DFT results

When ScPdNS [P4/mmm] (in the ScNiNS lattice) is calculated with PBEsol+DMFT, the electronic heat capacity coefficient γ is 2.432 mJ/(mol K²).
When Ca2Ni2Ga [Immm] is calculated with r2SCAN meta-GGA, the energy above hull is 1 meV/atom, the cohesive energy is 3.59 eV/atom, the states at Fermi level is 0.46 per eV per atom, the unenhanced Sommerfeld coefficient is 5.45 mJ/(mol K²) and the density is 4.60 g/cm³.
When AgCuFe2O4 [P-6m2] is calculated with r2SCAN+U, the vibrational entropy (50 K) is 16.8 J/(mol K), the vibrational entropy (100 K) is 52.0 J/(mol K), the vibrational entropy (200 K) is 122.4 J/(mol K), the vibrational entropy (298 K) is 180.8 J/(mol K), the vibrational entropy (600 K) is 303.2 J/(mol K) and the vibrational entropy (1000 K) is 401.6 J/(mol K).
We ran r2SCAN meta-GGA on HfTiMoNi [P4mm] and found that its energy above hull is 71 meV/atom, its cohesive energy is 5.57 eV/atom, its states at Fermi level is 0.79 per eV per atom, its unenhanced Sommerfeld coefficient is 7.44 mJ/(mol K²), its density is 10 g/cm³ and its formation energy with spin-orbit coupling is -0.241 eV/atom.
We ran r2SCAN meta-GGA on Hf4MoIn3 [P4/mmm] and found that its energy above hull is 58 meV/atom, its cohesive energy is 4.99 eV/atom, its states at Fermi level is 0.69 per eV per atom, its unenhanced Sommerfeld coefficient is 12.96 mJ/(mol K²), its density is 11.48 g/cm³ and its formation energy with spin-orbit coupling is -0.211 eV/atom.
When TiV6W [Amm2] is calculated with r2SCAN meta-GGA, the energy above hull is 35 meV/atom, the cohesive energy is 5.08 eV/atom, the states at Fermi level is 1.21 per eV per atom, the unenhanced Sommerfeld coefficient is 22.88 mJ/(mol K²), the density is 7.80 g/cm³ and the formation energy with spin-orbit coupling is 0.007 eV/atom.
When A15 Mo3Sn [Pm-3n] is calculated with PBEsol+DMFT, the electronic heat capacity coefficient γ is 6.388 mJ/(mol K²).
We ran r2SCAN meta-GGA on Y6RuGa2 [P-62m] and found that its energy above hull is 51 meV/atom, its cohesive energy is 4.52 eV/atom, its states at Fermi level is 1.03 per eV per atom, its unenhanced Sommerfeld coefficient is 21.96 mJ/(mol K²) and its density is 5.56 g/cm³.
When ScZrFe10 [Pmmm] is calculated with r2SCAN meta-GGA, the energy above hull is 95 meV/atom, the cohesive energy is 4.71 eV/atom, the states at Fermi level is 0.52 per eV per atom, the unenhanced Sommerfeld coefficient is 14.6 mJ/(mol K²) and the density is 6.92 g/cm³.
When glassy HfAlLaOx (Hf:Al:La = 74:18:8) is calculated with r2SCAN+rVV10 (remark: a learned potential made the glass), the vibrational entropy at 300 K is 2.38 k_B per atom and the zero-point energy is 69.8 meV/atom.
We ran r2SCAN+U on CuNi3O6 [Cmmm] and found that its energy above hull is 144 meV/atom, its states at Fermi level is 0.12 per eV per atom, its unenhanced Sommerfeld coefficient is 2.9 mJ/(mol K²) and its density is 6.06 g/cm³.
We ran r2SCAN meta-GGA on Pt3Cd [Pm-3m] and found that its energy above hull is 0.0 meV/atom, its cohesive energy is 4.77 eV/atom, its states at Fermi level is 0.99 per eV per atom, its unenhanced Sommerfeld coefficient is 9.32 mJ/(mol K²), its density is 18.05 g/cm³ and its formation energy with spin-orbit coupling is -0.210 eV/atom.
We ran PBEsol+DMFT on LaRuSi [P4/nmm] and found that its electronic heat capacity coefficient γ is 5.259 mJ/(mol K²).
When K4HgSb2 [R-3m] is calculated with r2SCAN+rVV10, the vibrational entropy (50 K) is 80.5 J/(mol K), the vibrational entropy (100 K) is 171.5 J/(mol K), the vibrational entropy (200 K) is 282.8 J/(mol K), the vibrational entropy (298 K) is 350.7 J/(mol K), the vibrational entropy (600 K) is 471.8 J/(mol K) and the vibrational entropy (1000 K) is 560.7 J/(mol K).
When Ti3MnAl2 [Cmmm] is calculated with r2SCAN meta-GGA, the energy above hull is 96 meV/atom, the cohesive energy is 4.38 eV/atom, the states at Fermi level is 0.47 per eV per atom, the unenhanced Sommerfeld coefficient is 6.60 mJ/(mol K²) and the density is 4.66 g/cm³.
We ran r2SCAN meta-GGA on melt-quenched amorphous Zr–Nb–B (53 at.% Zr, 22 at.% Nb and 25 at.% B) (remark: a learned potential made the glass) and found that its vibrational entropy at 300 K is 3.62 k_B per atom and its zero-point energy is 43.3 meV/atom.